DFT results

Ru13Ir3 in P4/mmm, on the lattice of Fe13Ir3
functional: PBEsol+DMFT
Sommerfeld coefficient γ: 65.81 mJ/(mol K²)

C54 titanium digermanide (TiGe2)
functional: PBEsol+DMFT
Sommerfeld coefficient γ: 2.868 mJ/(mol K²)

TaNi2B4 in Immm, at 4.5 GPa
functional: PBEsol+DMFT
Sommerfeld coefficient γ: 6.755 mJ/(mol K²)

ZrNi5As in P4/mmm
functional: PBEsol+DMFT
Sommerfeld coefficient γ: 11.928 mJ/(mol K²)

WCo2Pt in I-4m2, (100) surface, 5.5 Å film
functional: PBEsol+DMFT
Sommerfeld coefficient γ: 69.76 mJ/(mol K²)

Nb2ZnCl6 in C2/m
functional: PBEsol+DMFT
Sommerfeld coefficient γ: 14.022 mJ/(mol K²)

Ta2RhAu in P4/mmm
functional: PBEsol+DMFT
Sommerfeld coefficient γ: 6.132 mJ/(mol K²)

MgV2O4 in Fd-3m, on the lattice of MgCo2O4
functional: PBEsol+DMFT
Sommerfeld coefficient γ: 134.96 mJ/(mol K²)

NbRh3B in Pm-3m
functional: PBEsol+DMFT
Sommerfeld coefficient γ: 21.810 mJ/(mol K²)

NiCo2Pd in P3m1
functional: PBEsol+DMFT
Sommerfeld coefficient γ: 60.92 mJ/(mol K²)

TaV3Pt8Ni4 in I222
functional: PBEsol+DMFT
Sommerfeld coefficient γ: 44.80 mJ/(mol K²)

Co4Ga3Sn in R-3m
functional: PBEsol+DMFT
Sommerfeld coefficient γ: 43.608 mJ/(mol K²)